{"formula": "Sr4SbAsBr2", "sg": "P2/m", "xc": "r²SCAN+rVV10", "dNN(Sr–As) [Å]": 3.08, "dNN(Sr–Sb) [Å]": 3.18, "dNN(Sr–Br) [Å]": 3.33}
{"formula": "rubidium thallium gallium chloride RbTlGa₂Cl₈", "sg": "R3̄", "xc": "r²SCAN+rVV10", "dNN(Ga–Cl) [Å]": 2.17, "dNN(Tl–Cl) [Å]": 3.30, "dNN(Rb–Cl) [Å]": 3.38}
{"formula": "strontium aluminum oxide SrAl₂O₄", "sg": "C2", "xc": "r²SCAN", "dNN(Al–O) [Å]": 1.74, "dNN(Sr–O) [Å]": 2.51}
{"formula": "Sn₂CaGeTe₄", "sg": "P2/m", "xc": "r²SCAN+rVV10", "dNN(Ge–Te) [Å]": 3.06, "dNN(Ca–Te) [Å]": 3.12, "dNN(Sn–Te) [Å]": 3.14}
{"formula": "Sc₂ZnIn intermetallic", "sg": "Fm3̄m", "xc": "r²SCAN", "dNN(Sc–In) [Å]": 2.99, "dNN(Sc–Zn) [Å]": 2.99}
{"formula": "sodium gallium uranium bromide NaGa₂UBr₈", "sg": "P2/m", "xc": "r²SCAN+rVV10", "dNN(U–Br) [Å]": 2.69, "dNN(Ga–Br) [Å]": 2.71, "dNN(Na–Br) [Å]": 2.95}
{"formula": "rubidium barium indium arsenide Rb₂BaInAs₂", "sg": "Pmc2₁", "xc": "r²SCAN+rVV10", "dNN(In–As) [Å]": 2.67, "dNN(Ba–As) [Å]": 3.36, "dNN(Rb–As) [Å]": 3.44}
{"formula": "Zn₁₅Ga intermetallic", "sg": "P6̄m2", "xc": "r²SCAN", "dNN(Zn–Zn) [Å]": 2.59, "dNN(Zn–Ga) [Å]": 2.60}
{"formula": "YPt₂Zn₅ intermetallic", "sg": "Immm", "xc": "r²SCAN", "dNN(Pt–Zn) [Å]": 2.52, "dNN(Y–Pt) [Å]": 2.98}
{"formula": "CdSnGeAsP", "sg": "P1", "xc": "r²SCAN", "dNN(Ge–P) [Å]": 2.44, "dNN(Ge–As) [Å]": 2.48, "dNN(Sn–P) [Å]": 2.58, "dNN(Cd–P) [Å]": 2.60}
{"formula": "rubidium cobalt arsenide RbCo₂As₂", "sg": "I4/mmm", "xc": "r²SCAN", "dNN(Co–As) [Å]": 2.29, "dNN(Rb–As) [Å]": 3.50}
{"formula": "Mg₆Pd₂Zn intermetallic", "sg": "P3̄m1", "xc": "r²SCAN", "dNN(Mg–Zn) [Å]": 2.64, "dNN(Mg–Pd) [Å]": 2.72}
{"formula": "Mg₃Si₉B₃₆C", "sg": "R3m", "xc": "r²SCAN", "dNN(B–C) [Å]": 1.62, "dNN(B–B) [Å]": 1.71, "dNN(Si–C) [Å]": 1.82, "dNN(Si–B) [Å]": 1.94, "dNN(Si–Si) [Å]": 2.35, "dNN(Mg–B) [Å]": 2.67}
{"formula": "Mg3Ni2In4", "sg": "C2/m", "xc": "r²SCAN", "dNN(Ni–In) [Å]": 2.56, "dNN(Mg–Ni) [Å]": 2.66, "dNN(Mg–In) [Å]": 3.03}
{"formula": "C₁₁H₁₅N₃O₅", "sg": "P2₁", "xc": "r²SCAN+rVV10", "dNN(H–O) [Å]": 0.98, "dNN(C–H) [Å]": 1.09, "dNN(C–O) [Å]": 1.22, "dNN(N–N) [Å]": 1.30, "dNN(C–N) [Å]": 1.34}
{"formula": "Sn₃AsSe₂", "sg": "C2/c", "xc": "r²SCAN+rVV10", "dNN(Sn–As) [Å]": 2.85, "dNN(Sn–Se) [Å]": 2.90}
{"formula": "CsSrTiI6", "sg": "P1", "xc": "r²SCAN+U+rVV10", "dNN(Ti–I) [Å]": 2.82, "dNN(Sr–I) [Å]": 3.29, "dNN(Cs–I) [Å]": 3.64}
{"formula": "lanthanum niobium oxide LaNb₃O₉", "sg": "C2/m", "xc": "r²SCAN", "dNN(Nb–O) [Å]": 1.87, "dNN(La–O) [Å]": 2.56}
{"formula": "cerium protactinium plutonium phosphide Ce₃Pa₂PuP₆", "sg": "C2/m", "xc": "r²SCAN", "dNN(Pa–P) [Å]": 2.81, "dNN(Pu–P) [Å]": 2.87, "dNN(Ce–P) [Å]": 2.92}
{"formula": "zinc manganese tin oxide ZnMnSnO₄", "sg": "Imma", "xc": "r²SCAN+U", "dNN(Zn–O) [Å]": 1.98, "dNN(Sn–O) [Å]": 2.04, "dNN(Mn–O) [Å]": 2.15}
{"formula": "rubidium silver lead fluoride Rb₃AgPb₂F₉", "sg": "P3̄m1", "xc": "r²SCAN", "dNN(Ag–F) [Å]": 2.27, "dNN(Pb–F) [Å]": 2.33, "dNN(Rb–F) [Å]": 3.13}
{"formula": "magnesium tungsten oxide MgW₄O₁₂", "sg": "P1", "xc": "r²SCAN+U", "dNN(W–O) [Å]": 1.79, "dNN(Mg–O) [Å]": 2.09}
{"formula": "Mg₃Pd₂Au₂ intermetallic", "sg": "C2/m", "xc": "r²SCAN", "dNN(Mg–Pd) [Å]": 2.71, "dNN(Mg–Au) [Å]": 2.77}
{"formula": "cobalt protactinium telluride CoPaTe₂", "sg": "P1", "xc": "r²SCAN+rVV10", "dNN(Co–Pa) [Å]": 2.07, "dNN(Co–Te) [Å]": 2.55}
{"formula": "La₄Ir₂Au intermetallic", "sg": "R3̄m", "xc": "r²SCAN+rVV10", "dNN(La–Ir) [Å]": 2.84, "dNN(La–Au) [Å]": 3.15}
{"formula": "promethium yttrium indium telluride PmY₂In₃Te₆", "sg": "C2/m", "xc": "r²SCAN+rVV10", "dNN(Y–Te) [Å]": 3.09, "dNN(Pm–Te) [Å]": 3.14, "dNN(In–Te) [Å]": 3.35}
{"formula": "Na3Mg2NpO6", "sg": "C2/m", "xc": "r²SCAN", "dNN(Mg–O) [Å]": 2.14, "dNN(Np–O) [Å]": 2.14, "dNN(Na–O) [Å]": 2.37}
{"formula": "Co5Cu", "sg": "Amm2", "xc": "r²SCAN", "dNN(Co–Co) [Å]": 2.44, "dNN(Cu–Cu) [Å]": 2.48}
{"formula": "rubidium lithium aluminum hydride Rb₂LiAlH₆", "sg": "P3̄m1", "xc": "r²SCAN", "dNN(Al–H) [Å]": 1.76, "dNN(Li–H) [Å]": 1.96, "dNN(Rb–H) [Å]": 2.96}
{"formula": "yttrium zirconium fluoride YZr₂F₁₁", "sg": "Ibam", "xc": "r²SCAN", "dNN(Zr–F) [Å]": 2.04, "dNN(Y–F) [Å]": 2.27}
{"formula": "thallium samarium neptunium sulfide Tl₃Sm₃NpS₈", "sg": "R3̄m", "xc": "r²SCAN+rVV10", "dNN(Np–S) [Å]": 2.71, "dNN(Sm–S) [Å]": 2.79, "dNN(Tl–S) [Å]": 3.22}
{"formula": "La2U2Se9", "sg": "Pmma", "xc": "r²SCAN+rVV10", "dNN(Se–Se) [Å]": 2.68, "dNN(U–Se) [Å]": 2.88, "dNN(La–Se) [Å]": 3.03}